* NaPdH₂F₈ (P1̄, #2): r2SCAN+rVV10 ΔE_hull 22 meV atom⁻¹, crystal binding energy relative to isolated atoms 3.14 eV atom⁻¹, density 3.34 g/cc
* In₃TeCl₇ (Cm, #8): r2SCAN+rVV10 ΔE_hull 37 meV atom⁻¹, crystal binding energy relative to isolated atoms 3.05 eV atom⁻¹, density 3.86 g/cc, heat of formation with spin-orbit effects included -1.264 eV atom⁻¹
* sodium tetrabromogallate (NaGaBr₄) (Pnma, #62): r2SCAN+rVV10 ΔE_hull 0.0 meV atom⁻¹, crystal binding energy relative to isolated atoms 2.93 eV atom⁻¹, density 3.69 g/cc
* Rb₃Ag₂HP₄O₁₄ (P1̄, #2): r2SCAN meta-GGA ΔE_hull 2 meV atom⁻¹, crystal binding energy relative to isolated atoms 4.64 eV atom⁻¹, density 3.67 g/cc
* C₈H₁₄N₄S (P1̄, #2): r2SCAN+rVV10 ΔE_hull 195 meV atom⁻¹, crystal binding energy relative to isolated atoms 4.39 eV atom⁻¹, density 1.37 g/cc
* TlErCdCl₆ (P3̄1c, #163): r2SCAN+rVV10 (remark: 4f levels left out) ΔE_hull 29 meV atom⁻¹, density 4.29 g/cc, heat of formation with spin-orbit effects included -1.920 eV atom⁻¹
* Rb2BeTe2 (Ibam): r2SCAN+rVV10 ΔE_hull 0.0 meV atom⁻¹, crystal binding energy relative to isolated atoms 3.08 eV atom⁻¹, density 4.08 g/cc, heat of formation with spin-orbit effects included -0.959 eV atom⁻¹
* Rb2PbSnBi2 (P3m1): r2SCAN+rVV10 ΔE_hull 16 meV atom⁻¹, crystal binding energy relative to isolated atoms 2.57 eV atom⁻¹, density 6.21 g/cc, heat of formation with spin-orbit effects included -0.347 eV atom⁻¹
* 1:2 ordered perovskite barium magnesium tantalate: r2SCAN meta-GGA ΔE_hull 0.0 meV atom⁻¹, crystal binding energy relative to isolated atoms 6.60 eV atom⁻¹, density 7.61 g/cc, heat of formation with spin-orbit effects included -3.309 eV atom⁻¹; vs experimental value: density 7.637 g/cm³ (hexagonal perovskite, ceramic, X-ray density)
* ZnIn₂Te₂S₂ (P1, #1): r2SCAN+rVV10 ΔE_hull 46 meV atom⁻¹, crystal binding energy relative to isolated atoms 3.21 eV atom⁻¹, density 5.12 g/cc, heat of formation with spin-orbit effects included -0.615 eV atom⁻¹
* YCuOS (P4/nmm): r2SCAN meta-GGA ΔE_hull 36 meV atom⁻¹, crystal binding energy relative to isolated atoms 5.70 eV atom⁻¹, density 5.50 g/cc
* Cs₃Au₂Br (Immm, #71): r2SCAN meta-GGA ΔE_hull 46 meV atom⁻¹, crystal binding energy relative to isolated atoms 2.58 eV atom⁻¹, density 4.98 g/cc, heat of formation with spin-orbit effects included -0.831 eV atom⁻¹
* PbCo₂Cl₆ (C2/m, #12): r2SCAN+U+rVV10 ΔE_hull 115 meV atom⁻¹, density 3.61 g/cc, heat of formation with spin-orbit effects included -1.020 eV atom⁻¹
* K3AgZr2Se6 (C2/m): r2SCAN+rVV10 ΔE_hull 28 meV atom⁻¹, crystal binding energy relative to isolated atoms 4.24 eV atom⁻¹, density 4.63 g/cc
* MgTiTeO₆ (P3̄1c, #163): r2SCAN meta-GGA ΔE_hull 54 meV atom⁻¹, crystal binding energy relative to isolated atoms 5.11 eV atom⁻¹, density 4.88 g/cc, heat of formation with spin-orbit effects included -2.247 eV atom⁻¹
* CuVF6 (P-1): r2SCAN meta-GGA ΔE_hull 0.0 meV atom⁻¹, crystal binding energy relative to isolated atoms 4.39 eV atom⁻¹, density 3.91 g/cc